First-principles data

Cd$_5$S$_3$SeTe$_2$Zn (#8) | CAM-B3LYP | calculated E$_{gap}$: 3.8 eV
CuPt-ordered Ga$_{0.5}$Al$_{0.5}$As, -1.5% biaxial strain in the (0001) plane | GW (G₀W₀@HSE06) | calculated E$_{gap}$: 2.0 eV
C$_6$H$_4$N$_2$O (#14), at 1 GPa | B1WC | calculated E$_{gap}$: 3.5 eV
AlZn$_2$ (#139) | vdW-DF3-opt2 | calculated E$_{gap}$: 0.0 eV